{"formula": "half-Heusler ZrCoSb", "sg": "F-43m", "xc": "r²SCAN", "total spin moment per formula unit [μB]": 0.00}
{"formula": "TlFeF4", "sg": "C2/c, #15", "xc": "r²SCAN", "total spin moment per formula unit [μB]": 0.00}
{"formula": "Mn2CoNi", "sg": "Pmmm, #47", "xc": "WC", "total spin moment per formula unit [μB]": 0.01}
{"formula": "B1 yttrium phosphide", "xc": "r²SCAN", "total spin moment per formula unit [μB]": 0.00}
{"formula": "Mn6AlGe", "sg": "Cmmm, #65", "xc": "r²SCAN", "total spin moment per formula unit [μB]": 3.10}
{"formula": "Nb6GaAl", "sg": "Pm-3, #200", "xc": "r²SCAN", "total spin moment per formula unit [μB]": 0.00}
{"formula": "RbYO2", "sg": "R-3m, #166", "xc": "r²SCAN", "total spin moment per formula unit [μB]": 0.00}
{"formula": "SbIBr2Cl6", "sg": "C2, #5", "xc": "r2SCAN+D4", "total spin moment per formula unit [μB]": 0.00}
{"formula": "TlOCl", "sg": "R-3m", "xc": "r²SCAN", "total spin moment per formula unit [μB]": 0.00}
{"formula": "Be2GaF7", "sg": "R-3", "xc": "r²SCAN", "total spin moment per formula unit [μB]": 0.00}
{"formula": "Li2MgZn5In10Te4Se18", "sg": "C2", "xc": "r2SCAN+rVV10", "total spin moment per formula unit [μB]": 0.00}
{"formula": "RhFeO3", "sg": "Pnma", "xc": "PBE+U", "total spin moment per formula unit [μB]": 0.00}